hexagonal LuCo₃B₂ (P6/mmm) was studied in MS2, where its total magnetic moment per formula unit equals 0.2 μB.
rhombohedral Y₂Hf₂N₃ (R3̄m) was studied in r2SCAN+rVV10 (remark: the magnetic order is undecided), where its total magnetic moment per formula unit equals 0.00 μB.
orthorhombic silver nitrate (Pnma) was studied in r2SCAN meta-GGA, where its total magnetic moment per formula unit equals 0.00 μB.
Within PBEsol+SOC, triclinic manganese tungstate (P1̄) (remark: not the ground state) is found to have a total magnetic moment per formula unit of 5.00 μB.
orthorhombic Ni₂FeGaMo₂O₈ (Pmma) was studied in r2SCAN+U, where its total magnetic moment per formula unit equals 0.00 μB.
monoclinic SrCoMnN₂ (C2/m) was studied in r2SCAN meta-GGA, where its total magnetic moment per formula unit equals 0.00 μB.
Ni9As (P-1) was studied in GGA-PBE, where its total magnetic moment per formula unit equals 3.65 μB.
Within PBE0, monoclinic Mg₂CdSe₃ (Cc) is found to have a total magnetic moment per formula unit of 0.00 μB.
Within HSE06+D3, PtSeO3 (C2/m) is found to have a total magnetic moment per formula unit of 0.00 μB.
Within r2SCAN meta-GGA, tetragonal Ca₃Zr₄As₃ (I4/mmm) is found to have a total magnetic moment per formula unit of 0.00 μB.
Within r2SCAN+U, tetragonal TlFeO₂ (I4̄2d) is found to have a total magnetic moment per formula unit of 0.00 μB.
tetragonal LiCuIn₂S₄ (I4̄) was studied in r2SCAN meta-GGA, where its total magnetic moment per formula unit equals 0.00 μB.
orthorhombic NaMg₃Hg₂ (Pmma) was studied in r2SCAN meta-GGA, where its total magnetic moment per formula unit equals 0.00 μB.
Within PBE0, tetragonal Eu₂ZnGe₂OS₆ (P4̄2₁m) is found to have a total magnetic moment per formula unit of 14.00 μB.
monoclinic AgAuF₈ (C2) was studied in GGA-PBE, where its total magnetic moment per formula unit equals 0.00 μB.
Within r2SCAN meta-GGA, tetragonal LaMgPd₂Al (P4/nmm) is found to have a total magnetic moment per formula unit of 0.00 μB.
Heusler ErPd₂Sn was studied in PBEsol+SOC (remark: other calculations of this phase find no net moment), where its total magnetic moment per formula unit equals 2.48 μB.
Within GGA-PBE, tetragonal Zr₂Ni₂GaSb (P4̄m2) is found to have a total magnetic moment per formula unit of 0.00 μB.
Within r2SCAN meta-GGA, hexagonal La₃BeTiS₇ (P6₃) is found to have a total magnetic moment per formula unit of 0.00 μB.
Within r2SCAN meta-GGA, Ba3LaAlSiO8 (Pc) is found to have a total magnetic moment per formula unit of 0.00 μB.
orthorhombic FeCo₄ (Immm) was studied in GGA-PBE (remark: another spin order may be lower), where its total magnetic moment per formula unit equals 9.15 μB.
Pt3Ge2Sb (Cmcm) was studied in r2SCAN+rVV10, where its total magnetic moment per formula unit equals 0.00 μB.
Within r2SCAN+D4, monoclinic Hg₂ScBr₅ (C2/m) is found to have a total magnetic moment per formula unit of 0.00 μB.
Within PBE+U, orthorhombic HfVO₄ (Cmmm) (remark: other calculations of this phase find no net moment) is found to have a total magnetic moment per formula unit of 1.00 μB.